Q: What does r²SCAN give for the (110) surface plane of In7GaO12 (space group No. 15) (outermost layer InO2, subsurface Ga2O2, from the bulk band edges)?
A: The surface ionization potential (IP) is 6.72 eV.

Task: estimate the rVV10 result for a sheet of InNbO3 (space group No. 148) (4-layer stack).
Answer: surface ionization potential (IP) 4.40 eV

Q: What does HSE06 give for the (10-1) surface plane of SrGa2O4 (space group No. 14) (outermost layer a half layer of Sr, subsurface 2 O, from the bulk band edges)?
A: The surface ionization potential (IP) is 6.08 eV.

Task: estimate the r²SCAN result for the (110) surface plane of β-Lu2Si2O7 (outermost layer 2 O, subsurface Lu, from the bulk band edges).
Answer: surface ionization potential (IP) 7.37 eV

Task: estimate the r²SCAN result for the (10-11) surface plane of Ba3Lu4O9 (space group No. 155) (outermost layer 2 O, subsurface Ba, from the bulk band edges).
Answer: surface ionization potential (IP) 4.66 eV

Q: What does r²SCAN give for the (01-18) surface plane of SrAl2O(BO3)2 (space group No. 167)?
A: The surface ionization potential (IP) is 6.90 eV.

Task: estimate the HSE06 result for the (101) surface plane of ZrS (space group No. 109) (outermost layer S, subsurface Zr, from the bulk band edges).
Answer: surface ionization potential (IP) 4.02 eV

Task: estimate the r²SCAN result for the (001) surface plane of Ba3Ga2O5F2 (space group No. 139).
Answer: surface ionization potential (IP) 3.72 eV

Task: estimate the r²SCAN result for the (010) surface plane of Ba4InNbO8 (space group No. 65) (outermost layer O, subsurface Ba2O, from the bulk band edges).
Answer: surface ionization potential (IP) 3.92 eV

Q: What does HSE06 give for the (001) surface plane of LaBi2O4I (space group No. 123) (outermost layer a half layer of I, subsurface Bi, from the bulk band edges)?
A: The surface ionization potential (IP) is 7.25 eV.

Q: What does HSE12 give for the (001) surface of YAlO3 (space group Pnma) (5.2 Å film)?
A: The surface ionization potential (IP) is 6.92 eV.

Task: estimate the HSE12 result for the (10-10) surface plane of KCrS2 (space group No. 164) (6.2 Å thick film).
Answer: surface ionization potential (IP) 5.32 eV

Task: estimate the HISS result for the (100) surface plane of RbK4F5 (space group No. 12) (11.0 Å thick film).
Answer: surface ionization potential (IP) 7.47 eV

Q: What does r²SCAN give for the (111) surface of Cs6TlMnO6 (space group P21/m)?
A: The surface ionization potential (IP) is 2.12 eV.

Task: estimate the r²SCAN result for the (001) surface plane of SrCa(O2)2 (space group No. 12) (outermost layer O, subsurface Ca, from the bulk band edges).
Answer: surface ionization potential (IP) 4.24 eV

Q: What does r2SCAN+rVV10 give for the (11-20) surface plane of Cd2TeSe (space group No. 160) (outermost layer Cd2TeSe, subsurface Cd2TeSe, from the bulk band edges)?
A: The surface ionization potential (IP) is 5.47 eV.